DFT results

* rhombohedral Sb4Se3 (R-3m, No. 166): DFT (LDA) unit cell volume (hexagonal axes, 21 atoms) 558.6 Å³, volume per atom 26.60 Å³
* Mg2InN (R-3m): PET-OMat-S (machine-learned potential) unit cell volume (hexagonal axes, Z = 3) 207.6 Å³
* monoclinic Cd4SSeTe2 (Pm, No. 6): SevenNet-0 (machine-learned potential) cell volume 256.7 Å³, number of formula units Z 1, volume per atom 32.09 Å³
* rhombohedral ScCd3AlO6 (R3m, No. 160): hybrid DFT (HSE06) unit-cell volume (hexagonal axes) 439.8 Å³, number of atoms in the cell 33
* Y2ScAl2In3N8 (Cmm2): PET-OMAD-S (machine-learned potential) unit cell volume 381.8 Å³, number of formula units Z 2
* AgLaSe2 (R-3m): MACE-MPA-0 (machine-learned potential) volume of the unit cell (hexagonal axes) 317.2 Å³, number of atoms in the cell 12
* cubic MnB4O7 (F-43m, No. 216): DFT (r2SCAN) cell volume (48 atoms) 413.8 Å³, volume per atom 8.620 Å³
* triclinic Na16B8O21 (P1, No. 1): hybrid DFT (HSE06) volume of the unit cell 516.6 Å³, number of formula units Z 1
* eta-AuSn4 (Ccce, No. 68): DFT (r2SCAN) volume of the conventional unit cell (Z = 4) 509.1 Å³
* monoclinic SrMg2Bi2 (C2/m, No. 12): r2SCAN+rVV10 volume of the unit cell (10 atoms) 314.6 Å³
* hexagonal MgTi2B6 (P6/mmm, No. 191): PET-MAD-S 1.6 (machine-learned potential) cell volume V (Z = 1) 78.21 Å³, volume per atom 8.690 Å³
* Sn2S3Se (C2/m): optPBE-vdW volume of the conventional unit cell (24 atoms) 614.6 Å³
* triclinic Sc7In3S12 (P-1, No. 2): r2SCAN+rVV10 volume of the unit cell 483.1 Å³, number of formula units Z 1, volume per atom 21.96 Å³
* monoclinic Rh6In3BiS4 (P2/m, No. 10): hybrid DFT (HSE06) volume of the conventional unit cell (14 atoms) 250.5 Å³, volume per atom 17.89 Å³
* fluorite-type BaCl2: DFT (r2SCAN) volume of the conventional unit cell (Z = 4) 394.5 Å³
* rhombohedral BaSrF2 (R-3m, No. 166): PBEsol0 cell volume (hexagonal axes) 329.6 Å³, number of formula units Z 3
* MgMn2P2 (P-3m1): DFT (LDA) cell volume (5 atoms) 71.48 Å³
* orthorhombic NiAuSn8 (C222, No. 21): DFT (LDA) volume of the unit cell (Z = 2) 457.3 Å³
* LaGaO3 (Imma): MACE-MPA-0+D3(BJ) (machine-learned potential) conventional cell volume (20 atoms) 238.1 Å³
* monoclinic Sn2SSe3 (C2/m, No. 12): PET-MAD-S 1.6+D3(BJ) (machine-learned potential) unit-cell volume 610.1 Å³, number of formula units Z 4
* hexagonal Pd2Ge: r2SCANh cell volume (9 atoms) 134.3 Å³, volume per atom 14.92 Å³
* hexagonal TaMo2N3 (P-6m2, No. 187): DFT (PBEsol) cell volume V 120.7 Å³, number of formula units Z 2
* monoclinic CuAs2Cl (C2/m, No. 12): DFT (r2SCAN) unit cell volume (16 atoms) 362.7 Å³
* orthorhombic Co2HfSi (Cmcm, No. 63): DFT (r2SCAN) cell volume 215.5 Å³, number of atoms in the cell 16